Computed values

Q: What does r2SCAN+rVV10 give for CaIn2Se4 (calcium indium selenide) [Cccm, No. 66]?
A: The shear elastic modulus is 18.6 GPa, the E-modulus is 47.9 GPa, the lateral contraction ratio ν is 0.29, the mass density is 5.08 g/cc, the modulus of hydrostatic compression is 36.1 GPa and the universal anisotropy is 1.2.

Q: What does HSE06 give for CsTl2V3F12 (cesium thallium vanadium fluoride) [R-3m, No. 166]?
A: The max. abs. magnetic moment per V atom (within atomic spheres) is 1.52 μB.